Computed values

Br6HgKSb in P312
functional: r2SCAN+rVV10
field gradient Vzz (K): -0.177 ×10²¹ V/m²
field gradient's asymmetry (K): 0.00
quadrupole coupling size (K): 0.258 MHz
highest NQR line (K): 0.129 MHz
field gradient's asymmetry (Sb): 0.00

As3Ni4Sr in P4/mmm
functional: r²SCAN
colour CIELAB (L*): 76
colour CIELAB (a*): 6
colour CIELAB (b*): 15
colour CIELAB (C*): 16